According to HSE06, orthorhombic GaY3O6 (space group Cmc2_1, No. 36) has a volume of the unit cell (Z = 4) of 527.8 Å³ and a volume per atom of 13.19 Å³.
At the r2SCAN level, Zn3AlCrN4 (space group P2/m) shows a volume of the unit cell (Z = 2) of 192.6 Å³ and a volume per atom of 10.70 Å³.
At the SevenNet-0+D3(BJ) (machine-learned potential) level, orthorhombic bromine (space group Cmce, No. 64) (remark: doubtful: it relaxed to a cell whose proportions differ from the given one's by over 8%) shows a volume of the unit cell of 250.8 Å³, a number of atoms in the cell of 8 and a volume per atom of 31.36 Å³.
According to PBEsol, trigonal SnInAuPd2 (space group P3m1, No. 156) has a volume of the unit cell (5 atoms) of 94.62 Å³.
At the HSE06 level, monoclinic Ga2MoTi2 (space group C2/m, No. 12) (remark: doubtful: it relaxed to a cell whose proportions differ from the given one's by over 8%) shows a volume of the unit cell of 156.3 Å³ and a number of formula units Z of 2.
According to r2SCAN, tetragonal Al4Cu9Ca (space group I4/mcm, No. 140) has a volume of the unit cell (Z = 4) of 790.2 Å³.
At the r2SCAN level, tetragonal Al4HfGeSb (space group P4/nmm, No. 129) shows a volume of the unit cell of 272.6 Å³ and a number of atoms in the cell of 14.
At the r2SCAN level, monoclinic WNbB (space group P2_1/m, No. 11) shows a volume of the unit cell (Z = 2) of 77.54 Å³.
At the PET-MAD-S 1.6 (machine-learned potential) level, trigonal cadmium selenide (space group P3_121, No. 152) shows a volume of the unit cell (Z = 3) of 152.8 Å³ and a volume per atom of 25.47 Å³.
According to HSE06, Cs4K3RbCd8Sb4As4 (space group P1) has a volume of the unit cell of 800.4 Å³ and a number of formula units Z of 1.
According to MS2, cubic TlAlSc2 (space group Fm-3m, No. 225) has a volume of the unit cell (Z = 4) of 338.6 Å³.
At the r²SCAN+rVV10 level, rhombohedral Rh4In3Sb3Te6 (space group R3, No. 146) shows a volume of the unit cell (hexagonal axes, Z = 3) of 1234 Å³.
According to PBEsol, hexagonal Pd2Ca6Ge (space group P-62m, No. 189) has a volume of the unit cell (Z = 1) of 240.3 Å³ and a volume per atom of 26.70 Å³.
According to PBEsol, tetragonal ordered KMgSb0.75P0.25 (space group I4mm, No. 107) has a volume of the unit cell of 714.8 Å³, a number of atoms in the cell of 24 and a volume per atom of 29.78 Å³.
At the PBE+U+D3(BJ) level, rhombohedral Cu3AuOS (space group R3m, No. 160) (remark: doubtful: it relaxed to a cell whose proportions differ from the given one's by over 8%) shows a volume of the unit cell (hexagonal axes) of 310.5 Å³ and a number of formula units Z of 3.
According to PBEsol, hexagonal WO3 (space group P6/mmm) has a volume of the unit cell of 179.7 Å³, a number of formula units Z of 3 and a volume per atom of 14.97 Å³.
At the SevenNet-0+D3(BJ) (machine-learned potential) level, monoclinic ZrAg2Sr2Se5 (space group C2/m, No. 12) shows a volume of the unit cell (Z = 2) of 493.6 Å³ and a volume per atom of 24.68 Å³.
According to MACE-MPA-0 (machine-learned potential), monoclinic GaHgS2Cl (space group P2/m, No. 10) has a volume of the unit cell (5 atoms) of 124.7 Å³ and a volume per atom of 24.94 Å³.
At the PET-OMAD-S (machine-learned potential) level, trigonal CuNa2ClBr2 (space group P3m1, No. 156) shows a volume of the unit cell of 131.3 Å³, a number of atoms in the cell of 6 and a volume per atom of 21.89 Å³.
According to r2SCAN, RuCo2NiAl2 (space group P3m1) (remark: doubtful) has a volume of the unit cell of 71.12 Å³ and a number of atoms in the cell of 6.
According to CHGNet 0.3.0+D3(BJ) (machine-learned potential), triclinic copper aluminum disulfide (space group P1, No. 1) has a volume of the unit cell of 287.3 Å³ and a number of formula units Z of 4.
At the r²SCAN+rVV10 level, hexagonal ZnPr (space group P6_3/mmc, No. 194) shows a volume of the unit cell of 202.1 Å³ and a number of atoms in the cell of 8.
At the r2SCAN level, tetragonal Sn4NiCo (space group P4/mmm, No. 123) shows a volume of the unit cell (Z = 1) of 117.4 Å³.
At the HSE06 level, tetragonal AgLaMgSi2 (space group I-4m2, No. 119) shows a volume of the unit cell of 203.3 Å³ and a number of formula units Z of 2.
According to r2SCAN, orthorhombic CuRh2Mg3 (space group Cmmm, No. 65) has a volume of the unit cell (Z = 2) of 177.4 Å³.
At the r2SCAN level, Sc8InSe6S6 (space group P-3m1) shows a volume of the unit cell (Z = 1) of 529.6 Å³.
At the r2SCAN level, monoclinic Pd5As (space group C2/m, No. 12) shows a volume of the unit cell of 362.6 Å³ and a number of formula units Z of 4.
At the r2SCAN level, monoclinic Ti4C3 (space group C2/m, No. 12) shows a volume of the unit cell (14 atoms) of 161.4 Å³.
At the SevenNet-0 (machine-learned potential) level, Mn13Fe3 (space group Amm2) shows a volume of the unit cell of 342.6 Å³ and a number of atoms in the cell of 32.
According to r2SCAN, SnSi2Se4S2 (space group Ibam) has a volume of the unit cell of 1134 Å³ and a number of atoms in the cell of 36.
At the r²SCAN+D3(BJ) level, orthorhombic strontium peroxide (space group Cmcm, No. 63) shows a volume of the unit cell (Z = 4) of 205.5 Å³ and a volume per atom of 17.13 Å³.
According to PBEsol, chalcopyrite BeSiAs2 has a volume of the unit cell (Z = 4) of 301.3 Å³.